{"formula": "BaSnF6", "sg": "R-3", "case": "Ni on Sn's site", "xc": "r2SCAN with HSE06 band edges", "zero-phonon line energy E_ZPL for capture of a hole by the defect with charge -1 [eV]": 4.04, "lattice reorganization energy λ (h⁺ capture, initial q = -1) [eV]": 1.69, "mean energy of the phonons coupled to hole capture by a centre of charge -1 [meV]": 44, "lower bound on the electron–phonon coupling strength (Huang–Rhys S) for hole capture at defect charge -1": 38.7, "classical hole capture barrier from the configuration coordinate diagram (initial charge -1) [eV]": 0.82, "peak emission energy Eem for hole capture at charge -1 (if radiative) [eV]": 2.35}
{"formula": "Nb3Se4", "sg": "P63/m", "case": "neutral vacancy on the Se sublattice, 2c site (1/3, 2/3, 0.25), Se-rich conditions", "xc": "r²SCAN", "unrelaxed formation energy E_f [eV]": 3.63, "Δμ_tot [μ_B]": 0.0}